Computed values

Q: What does DFT-r2SCAN give for Heusler YPd2Sn?
A: The strongest Raman line is 53 cm-1.

Q: What does DFT-r2SCAN give for Bi2ZnPdO6 (R3)?
A: The strongest Raman line is 612 cm-1, the strongest Raman line percent of area is 39, the strongest Raman line efficiency is 9800 ×10⁻⁹ per cm per sr, the total Raman efficiency is 25000 ×10⁻⁹ per cm per sr and the mean electronic permittivity is 8.45.

Q: What does DFT-r2SCAN give for Ag2HgSiS4 (I-42m)?
A: The strongest Raman line is 272 cm-1, the strongest Raman line percent of area is 39, the strongest Raman line efficiency is 3400 ×10⁻⁹ per cm per sr, the total Raman efficiency is 8700 ×10⁻⁹ per cm per sr and the mean electronic permittivity is 6.87.

Q: What does DFT-r2SCAN give for Mg2AlSbO6 (R3, #146)?
A: The strongest Raman line is 741 cm-1, the strongest Raman line percent of area is 66, the strongest Raman line efficiency is 170 ×10⁻⁹ per cm per sr, the total Raman efficiency is 260 ×10⁻⁹ per cm per sr and the mean electronic permittivity is 3.38.

Task: estimate the DFT-r2SCAN result for Li4Ta3NbO12 (R3, #146).
Answer: strongest Raman line 602 cm-1, strongest Raman line percent of area 20, strongest Raman line efficiency 650 ×10⁻⁹ per cm per sr, total Raman efficiency 3200 ×10⁻⁹ per cm per sr and mean electronic permittivity 4.72

Q: What does r2SCAN+rVV10 and r2SCAN give for β-Hg(IO3)2?
A: The strongest Raman line is 699 cm-1, the strongest Raman line percent of area is 13, the strongest Raman line efficiency is 650 ×10⁻⁹ per cm per sr, the total Raman efficiency is 5100 ×10⁻⁹ per cm per sr and the mean electronic permittivity is 4.49.

Q: What does DFT-r2SCAN give for Zn2SiO4 (R-3)?
A: The strongest Raman line is 871 cm-1, the strongest Raman line percent of area is 45, the strongest Raman line efficiency is 22 ×10⁻⁹ per cm per sr, the total Raman efficiency is 49 ×10⁻⁹ per cm per sr and the mean electronic permittivity is 2.97.

Task: estimate the r2SCAN+rVV10 and r2SCAN result for pharmacolite (CaHAsO4·2H2O).
Answer: strongest Raman line 3259 cm-1, strongest Raman line percent of area 11, strongest Raman line efficiency 43 ×10⁻⁹ per cm per sr, total Raman efficiency 400 ×10⁻⁹ per cm per sr and mean electronic permittivity 2.61

Task: estimate the r2SCAN+rVV10 and r2SCAN result for Sc2TeS2 (Immm).
Answer: strongest Raman line 184 cm-1, strongest Raman line percent of area 77, strongest Raman line efficiency 13000 ×10⁻⁹ per cm per sr, total Raman efficiency 17000 ×10⁻⁹ per cm per sr and mean electronic permittivity 8.85

Q: What does DFT-r2SCAN give for Fe3GaGe2 (P6/mmm)?
A: The strongest Raman line is 164 cm-1.

Q: What does DFT-r2SCAN give for CdCN2 (R-3m, #166)?
A: The strongest Raman line is 214 cm-1, the strongest Raman line percent of area is 68, the strongest Raman line efficiency is 770 ×10⁻⁹ per cm per sr, the total Raman efficiency is 1100 ×10⁻⁹ per cm per sr and the mean electronic permittivity is 4.14.

Task: estimate the r2SCAN+rVV10 and r2SCAN result for AuBrF6 (P21, #4).
Answer: strongest Raman line 635 cm-1, strongest Raman line percent of area 21, strongest Raman line efficiency 280 ×10⁻⁹ per cm per sr, total Raman efficiency 1300 ×10⁻⁹ per cm per sr and mean electronic permittivity 2.83

Q: What does r2SCAN+rVV10 and r2SCAN give for CdBr2 (P63mc)?
A: The strongest Raman line is 149 cm-1, the strongest Raman line percent of area is 76, the strongest Raman line efficiency is 590 ×10⁻⁹ per cm per sr, the total Raman efficiency is 770 ×10⁻⁹ per cm per sr and the mean electronic permittivity is 3.85.

Task: estimate the DFT-r2SCAN result for AlVO4 (P63mc).
Answer: strongest Raman line 1055 cm-1, strongest Raman line percent of area 49, strongest Raman line efficiency 130 ×10⁻⁹ per cm per sr, total Raman efficiency 270 ×10⁻⁹ per cm per sr and mean electronic permittivity 2.44

Q: What does r2SCAN+rVV10 and r2SCAN give for AsO2 (Pnma, #62)?
A: The strongest Raman line is 578 cm-1, the strongest Raman line percent of area is 29, the strongest Raman line efficiency is 270 ×10⁻⁹ per cm per sr, the total Raman efficiency is 930 ×10⁻⁹ per cm per sr and the mean electronic permittivity is 3.51.

Task: estimate the DFT-r2SCAN result for BiGaO3 (Cm).
Answer: strongest Raman line 89 cm-1, strongest Raman line percent of area 34, strongest Raman line efficiency 610 ×10⁻⁹ per cm per sr, total Raman efficiency 1800 ×10⁻⁹ per cm per sr and mean electronic permittivity 5.07

Task: estimate the DFT-r2SCAN result for ordered AlAs0.5P0.5 (P-4m2, #115).
Answer: strongest Raman line 405 cm-1, strongest Raman line percent of area 37, strongest Raman line efficiency 190 ×10⁻⁹ per cm per sr, total Raman efficiency 520 ×10⁻⁹ per cm per sr and mean electronic permittivity 7.75

Task: estimate the DFT-r2SCAN result for TlSbF4 (P21/c, #14).
Answer: strongest Raman line 518 cm-1, strongest Raman line percent of area 27, strongest Raman line efficiency 98 ×10⁻⁹ per cm per sr, total Raman efficiency 360 ×10⁻⁹ per cm per sr and mean electronic permittivity 3.05

Q: What does DFT-r2SCAN give for KAuF4 (I4/mcm, #140)?
A: The strongest Raman line is 577 cm-1, the strongest Raman line percent of area is 36, the strongest Raman line efficiency is 110 ×10⁻⁹ per cm per sr, the total Raman efficiency is 310 ×10⁻⁹ per cm per sr and the mean electronic permittivity is 2.28.

Q: What does DFT-r2SCAN give for AlB2-type HfB2 (P6/mmm)?
A: The strongest Raman line is 813 cm-1.